{"formula": "SrNiRuO6 (strontium nickel ruthenium oxide)", "sg": "C2, monoclinic", "case": "(021) slab, terminated by 2 O, with Ru beneath and, on the other side, O-terminated, with O and Ni beneath", "xc": "r²SCAN+U", "average surface energy of the two slab faces [J/m²]": 0.74, "mean direction-averaged surface stress (tensile positive) [N/m]": 0.2}
{"formula": "MgGa2V3O8 (magnesium gallium vanadium oxide)", "sg": "C2/m, monoclinic", "case": "(110) slab, Ga-terminated, with 3 O beneath and, on the other side, V-terminated, with Ga beneath", "xc": "DFT-r2SCAN", "average surface energy of the two slab faces [J/m²]": 1.75, "mean direction-averaged surface stress (tensile positive) [N/m]": 0.3}
{"formula": "Sc2FeZnC (scandium iron zinc carbide)", "sg": "P4/mmm, tetragonal", "case": "(110) slab, FeZnC-terminated, with 2 Sc beneath and, on the other side, terminated by 2 Sc, with FeZnC beneath", "xc": "DFT-r2SCAN", "average surface energy of the two slab faces [J/m²]": 2.06, "mean direction-averaged surface stress (tensile positive) [N/m]": 0.8}
{"formula": "PrRh3B", "sg": "Pm-3m", "case": "(100) surface, ending in Rh2B over PrRh and, on the other side, ending in PrRh over Rh2B", "xc": "DFT-r2SCAN", "average surface energy of the two slab faces [J/m²]": 2.01, "mean direction-averaged surface stress (tensile positive) [N/m]": 1.9}
{"formula": "Er2Ru3Ge5", "sg": "Ibam", "case": "(110) surface, ending in half a plane of Er over Ge and, on the other side, ending in half a plane of Er over 2 Ge", "xc": "DFT-r2SCAN", "average surface energy of the two slab faces [J/m²]": 1.66, "mean direction-averaged surface stress (tensile positive) [N/m]": 1.6}
{"formula": "DyAu3Al7", "sg": "R-3c", "case": "(01-12) surface, ending in half a plane of Al over Au, Al and Dy and, on the other side, ending in half a plane of Al over Al and AuAl", "xc": "DFT-r2SCAN", "average surface energy of the two slab faces [J/m²]": 1.46, "mean direction-averaged surface stress (tensile positive) [N/m]": 1.0}
{"formula": "intermetallic YbNi4Au", "sg": "F-43m, cubic", "case": "(110) slab, terminated by 2 Ni, with YbNi2Au beneath and, on the other side, YbNi2Au-terminated, with 2 Ni beneath", "xc": "DFT-r2SCAN", "average surface energy of the two slab faces [J/m²]": 1.78, "mean direction-averaged surface stress (tensile positive) [N/m]": 1.5}
{"formula": "intermetallic CaPt4Au", "sg": "F-43m, cubic", "case": "(100) slab, Au-terminated, with 2 Pt beneath and, on the other side, terminated by 2 Pt, with Ca beneath", "xc": "DFT-r2SCAN", "average surface energy of the two slab faces [J/m²]": 1.50, "mean direction-averaged surface stress (tensile positive) [N/m]": 1.5}
{"formula": "intermetallic BaLaPd4Sn2", "sg": "P-6m2, hexagonal", "case": "(10-11) slab, Pd-terminated, with La beneath and, on the other side, Pd-terminated, with Sn beneath", "xc": "DFT-r2SCAN", "average surface energy of the two slab faces [J/m²]": 0.98, "mean direction-averaged surface stress (tensile positive) [N/m]": 0.5}
{"formula": "Ge2 Sc7 Te2", "sg": "Imm2, orthorhombic", "case": "(011) slab, Sc-terminated, with Sc and Te beneath", "xc": "DFT-r2SCAN", "average surface energy of the two slab faces [J/m²]": 0.88, "mean direction-averaged surface stress (tensile positive) [N/m]": 0.8}
{"formula": "C1 O1 Ti2", "sg": "R3m, rhombohedral", "case": "(01-15) slab, O-terminated, with TiC beneath and, on the other side, Ti-terminated, with TiC beneath", "xc": "DFT-r2SCAN", "average surface energy of the two slab faces [J/m²]": 1.87, "mean direction-averaged surface stress (tensile positive) [N/m]": 3.9}
{"formula": "Zr3TaC4", "sg": "Pm-3m", "case": "(100) surface, ending in ZrTaC2 over Zr2C2 and, on the other side, ending in Zr2C2 over ZrTaC2", "xc": "DFT-r2SCAN", "average surface energy of the two slab faces [J/m²]": 1.64, "mean direction-averaged surface stress (tensile positive) [N/m]": 3.0}